GGA-PBEsol predicts that monoclinic HfZr2O6 in C2, no. 5 has a cell volume (18 atoms) of 446.9 Å³. PBEsol+D3(BJ) predicts that cubic CaCu4In in F-43m, no. 216 has a cell volume of 347.0 Å³, a number of formula units Z of 4 and a volume per atom of 14.46 Å³. r²SCAN predicts that trigonal MnNi3Ga2 in P-3m1, no. 164 has a cell volume V (6 atoms) of 72.09 Å³. r2SCAN+U gives trigonal K2LiCoF6 in P-3m1, no. 164 a volume of the unit cell of 132.6 Å³ and a number of atoms in the cell of 10. r²SCAN predicts that rhombohedral Pd3S8 in R-3, no. 148 has a cell volume (hexagonal axes) of 605.2 Å³ and a number of formula units Z of 3. rev-vdW-DF2 predicts that Ti6PtIn in Pm-3 has a unit cell volume (8 atoms) of 133.5 Å³. r²SCAN predicts that tetragonal MnFeHfGa2 in I-4m2, no. 119 has a volume of the conventional unit cell of 154.4 Å³, a number of atoms in the cell of 10 and a volume per atom of 15.44 Å³. PET-OMAD-S (machine-learned potential) predicts that B6P5Sb in Cm has a unit cell volume of 299.6 Å³ and a number of atoms in the cell of 24. PET-OMAD-S+D3(BJ) (machine-learned potential) gives cubic Li2O (lithium oxide) in Fm-3m, no. 225 a cell volume of 90.77 Å³ and a number of formula units Z of 4. r2SCAN+rVV10 gives Ta2NbTe2S4 in P3m1 a volume of the unit cell (9 atoms) of 201.2 Å³ and a volume per atom of 22.36 Å³. PET-OMat-S (machine-learned potential) gives rhombohedral Fe2Co4TlGa in R-3m, no. 166 a cell volume V (hexagonal axes) of 306.5 Å³, a number of atoms in the cell of 24 and a volume per atom of 12.77 Å³. GGA-PBE gives Pd (palladium) a unit cell volume of 61.17 Å³ and a number of atoms in the cell of 4. r²SCAN gives cubic CuIn5Se4S4 in F-43m, no. 216 a volume of the conventional unit cell (Z = 4) of 1341 Å³. rMS-RPBEl predicts that tetragonal Y2NBi in P4/nmm, no. 129 has a volume of the conventional unit cell of 188.9 Å³ and a number of atoms in the cell of 8. GGA-PBEsol predicts that tetragonal Al5Sn3 in P4/mmm, no. 123 has a cell volume V of 163.2 Å³ and a number of formula units Z of 1. GGA-PBE gives PdSb2 in Pa-3 a unit cell volume (Z = 4) of 283.4 Å³. r²SCAN gives cubic lanthanum dihydride a unit cell volume of 181.2 Å³ and a number of atoms in the cell of 12. r²SCAN gives orthorhombic CuAl2PN4 in Pnma, no. 62 a cell volume (Z = 4) of 325.8 Å³ and a volume per atom of 10.18 Å³. r²SCAN gives Sm2Zn(SO4)2(TeO3)2 in P-1 a unit cell volume of 295.9 Å³, a number of atoms in the cell of 21 and a volume per atom of 14.09 Å³. PET-OMAD-S (machine-learned potential) gives tetragonal TaTiNb4Ge4 in P4/m, no. 83 a unit-cell volume (Z = 1) of 162.0 Å³ and a volume per atom of 16.20 Å³. MACE-MPA-0 (machine-learned potential) gives rhombohedral YSc2Ga2N5 in R3m, no. 160 a unit-cell volume (hexagonal axes) of 341.5 Å³, a number of formula units Z of 3 and a volume per atom of 11.38 Å³. PBE+D3 gives CuAu-type NaBi a unit cell volume of 55.36 Å³ and a number of atoms in the cell of 2. GGA-PBEsol gives monoclinic PtAu3Sn4 in P2/m, no. 10 a unit cell volume (8 atoms) of 174.6 Å³. GGA-PBEsol gives hexagonal SrPtSb in P-6m2, no. 187 a unit cell volume (3 atoms) of 78.54 Å³.